Simulation summary

tetragonal NbGeSb (P4/nmm) | DFT (LDA) | unit-cell volume (6 atoms): 109.8 Å³